Simulation summary

Q: What does PBEsol give for Pt3Se4S2 (R3, No. 146)?
A: The volume of the unit cell (hexagonal axes, 27 atoms) is 515.2 Å³.

Q: What does r2SCAN+rVV10 give for CuS (R-3m, No. 166)?
A: The cell volume V (hexagonal axes) is 597.2 Å³ and the number of formula units Z is 18.

Q: What does SevenNet-0 (machine-learned potential) give for La10N2O4Se7S (Cm, No. 8)?
A: The unit cell volume is 1141 Å³ and the number of formula units Z is 2.

Q: What does PBE give for Ho2ReOsB4 (Pmn21)?
A: The unit cell volume (16 atoms) is 199.8 Å³.

Task: estimate the LDA result for Si2GeC2 (Cm, No. 8).
Answer: conventional cell volume 242.9 Å³ and number of atoms in the cell 20

Task: estimate the r2SCAN+rVV10 result for ZrBr4 (P2/c, No. 13).
Answer: volume of the unit cell (Z = 2) 321.3 Å³

Q: What does PBEsol give for In4GaB3Al2Sb10 (C2, No. 5)?
A: The volume of the conventional unit cell is 1088 Å³ and the number of formula units Z is 2.

Task: estimate the PBE result for Pt4Ti3 (R-3, No. 148).
Answer: unit cell volume (hexagonal axes) 671.6 Å³ and number of atoms in the cell 42